According to r2SCAN+U, Mg30 O32 Sn1 V1 [P4/mmm, no. 123] has an electrons per atom (filled shells, O 2p) of 5.5 and a band centre from the valence band top (filled shells, O 2p) of -5.28 eV.